First-principles data

r2SCAN predicts that LuMg$_2$ (P4/nmm, #129) has a conventional cell volume (6 atoms) of 148.5 Å³.
PBE gives AgCu$_2$F$_4$ (Cmmm, #65) a cell volume of 208.9 Å³, a number of atoms in the cell of 14 and a volume per atom of 14.92 Å³.
r2SCAN predicts that Au$_2$PdSb$_2$Sn$_2$ (C2/m, #12) has a conventional cell volume of 325.9 Å³ and a number of formula units Z of 2.
r2SCAN+rVV10 gives ordered Ba$_{0.5}$Sr$_{0.5}$Pt (Pmmn, #59) a volume of the conventional unit cell (8 atoms) of 219.1 Å³.
PBEsol gives FeGaMg (I4mm, #107) (remark: not the ground state) a conventional cell volume (Z = 2) of 85.95 Å³ and a volume per atom of 14.33 Å³.
SevenNet-0 (machine-learned potential) predicts that AgAu$_2$ (P$\bar{3}$m1, #164) has a unit cell volume of 54.34 Å³ and a number of formula units Z of 1.
PBEsol gives YZr$_3$ (P4/mmm, #123) a volume of the unit cell of 96.57 Å³ and a number of atoms in the cell of 4.
PET-OMat-S+D3(BJ) (machine-learned potential) predicts that C$_6$H$_8$O$_2$ (C2/c, #15) has a conventional cell volume (128 atoms) of 1123 Å³.
SevenNet-l3i5 (machine-learned potential) predicts that IrSrZn$_2$ (P6$_3$/mmc, #194) has a cell volume of 174.0 Å³ and a number of atoms in the cell of 8.
PBEsol predicts that Br$_3$Cl$_2$In$_4$Tl (C2/m, #12) has a unit-cell volume of 659.1 Å³, a number of atoms in the cell of 20 and a volume per atom of 32.96 Å³.
AM05 predicts that FLaTe (P6$_3$/mmc, #194) has a unit-cell volume of 142.4 Å³ and a number of atoms in the cell of 6.
PBE+D3(BJ) gives Mo$_3$S$_6$Se$_2$Ta (Imm2, #44) a unit cell volume (24 atoms) of 436.7 Å³.
LDA predicts that vanadium diarsenide (VAs$_2$) (C2/m, #12) has a conventional cell volume of 183.3 Å³ and a number of atoms in the cell of 12.
r2SCAN gives Ag$_2$F$_4$Zn (Fd$\bar{3}$m, #227) a unit cell volume of 849.0 Å³, a number of atoms in the cell of 56 and a volume per atom of 15.16 Å³.
r2SCANh predicts that EuKS$_4$Si (P2$_1$, #4) has a unit cell volume (Z = 2) of 359.5 Å³.
PBE predicts that CuGaSi (F$\bar{4}$3m, #216) has a volume of the conventional unit cell of 198.8 Å³ and a number of atoms in the cell of 12.
r2SCAN predicts that P$_2$Pd$_6$Pt$_9$ (R$\bar{3}$, #148) has a unit-cell volume (hexagonal axes) of 777.8 Å³ and a number of atoms in the cell of 51.
PET-MAD-S 1.6 (machine-learned potential) gives Si$_7$Sn (Pm, #6) a unit cell volume of 174.4 Å³ and a number of formula units Z of 1.
r2SCAN gives PaTc$_2$Th$_2$ (R$\bar{3}$, #148) a cell volume V (hexagonal axes, Z = 9) of 1072 Å³.
PBEsol gives Mg2Cd3O5 (Imm2) a unit cell volume of 284.4 Å³ and a number of atoms in the cell of 20.
r2SCAN predicts that GaOF (P41212) has a volume of the unit cell of 133.8 Å³ and a number of formula units Z of 4.
r2SCAN gives Al4BNP4 (R3m) a cell volume (hexagonal axes, 30 atoms) of 497.1 Å³.
HSE06+D3(BJ) predicts that niobium(IV) sulfide (NbS$_2$) (R$\bar{3}$m, #166) has a volume of the unit cell (hexagonal axes) of 165.5 Å³, a number of formula units Z of 3 and a volume per atom of 18.39 Å³.
SevenNet-0 (machine-learned potential) predicts that AgFeSe$_4$Sn (Imma, #74) has a volume of the conventional unit cell (Z = 4) of 649.5 Å³.
Stillinger-Weber (force field) gives CdS$_2$Zn (P6$_3$mc, #186) a volume of the unit cell of 177.2 Å³, a number of formula units Z of 2 and a volume per atom of 22.16 Å³.
PBEsol predicts that layered hexagonal aluminium nitride has a cell volume of 39.04 Å³, a number of atoms in the cell of 4 and a volume per atom of 9.760 Å³.
r2SCAN predicts that O$_{20}$SnTi$_9$ (C2/m, #12) has a unit cell volume (Z = 2) of 635.4 Å³.
MACE-MPA-0 (machine-learned potential) gives CuPSiTi (P4/nmm, #129) a conventional cell volume of 108.6 Å³ and a number of formula units Z of 2.
HSE12s+SOC predicts that In$_7$Pb$_2$ (P$\bar{3}$1m, #162) has a unit-cell volume of 250.3 Å³ and a number of atoms in the cell of 9.
vdW-DF3-opt2 predicts that Ge$_2$Sb$_2$Se$_3$Te$_2$ (P$\bar{3}$m1, #164) has a cell volume of 242.3 Å³ and a number of atoms in the cell of 9.
r2SCAN predicts that Ca$_2$LiNSe (P4/mmm, #123) has a unit-cell volume of 92.15 Å³, a number of atoms in the cell of 5 and a volume per atom of 18.43 Å³.
r2SCAN predicts that Cu5Fe (Cmmm) (remark: doubtful: two programs disagree under PBEsol) has a conventional cell volume of 140.0 Å³ and a number of formula units Z of 2.